Computed values

compound, space group, functional, mean longitudinal optical phonon energy [meV]
GeAs4Se8, F-43m, r²SCAN+rVV10 and r²SCAN, 21
SrCa3Sn2, Pmc21, r2SCAN, 18
SnP2Se3S3, R3, r²SCAN+rVV10 and r²SCAN, 25
AgAlSe2, P-4m2, r²SCAN+rVV10 and r²SCAN, 35
Au3AsS3, R3c, r2SCAN, 26
antipolar orthorhombic ZrO2, -, r2SCAN, 84
Cu3 K3 P2, No. 166, r2SCAN, 18
As1 Ba1 Se2, No. 5, r²SCAN+rVV10 and r²SCAN, 14
Ba3 O5 Sc2 Te1, No. 123, r2SCAN, 46
Ag3 Nb1 Se4, No. 215, r²SCAN+rVV10 and r²SCAN, 24
marcasite-type RuAs2, Pnnm, r2SCAN, 35
Be1 Cd1 Te2, No. 115, r²SCAN+rVV10 and r²SCAN, 27